Calculated properties

formula & functional & remark & harmonic Allen-Feldman heat conductivity at room temperature [W/mK] & α(300 K) [mm²/s] \\
\hline
amorphous WO$_{3}$/In$_{2}$O$_{3}$-doped ZnO (15.5 mol% WO$_{3}$ and 3.6 mol% In$_{2}$O$_{3}$) & r²SCAN+rVV10 & a learned potential made the glass; this method failed its lab check; its conductivities tend to be low & 0.709 & 0.268 \\
a-Al$_{0.72}$La$_{0.28}$O$_{1.5}$ & r²SCAN+rVV10 & a learned potential made the glass; this method failed its lab check; its conductivities tend to be low & 0.967 & 0.426 \\